First-principles data

compound	space group	theory	Drude plasma energy ħΩ_p [eV]	v$_{F}$,rms [×10⁵ m/s]	bulk resistivity × electron mean free path [×10⁻¹⁶ Ω m²]	ω$_{p}$,min [eV]	highest plasma frequency ω$_{p}$ in any direction [eV]	resistivity–mean free path product along the best axis [×10⁻¹⁶ Ω m²]
Hf2 Ni2 P4 Pd2 Ti1	Pm, #6	r2SCAN	0.90	1.95	129	0.69	1.02	92.2